Computed values

| Compound | Symmetry | System | Method | Seebeck coefficient (1e+18 cm⁻³ doping, 900 K) [uV/K] | Seebeck coefficient (1e+19 cm⁻³ doping, 900 K) [uV/K] | Seebeck coefficient (1e+20 cm⁻³ doping, 900 K) [uV/K] | Seebeck coefficient (1e+21 cm⁻³ doping, 900 K) [uV/K] |
|---|---|---|---|---|---|---|---|
| SrAgScSe3 | P21/m | p-type transport | HSE06 + spin-orbit coupling | 619 | 422 | 231 | 84 |
| pyrite-type SiN2 | - | p-type transport | r2SCAN + spin-orbit coupling | 777 | 578 | 380 | 186 |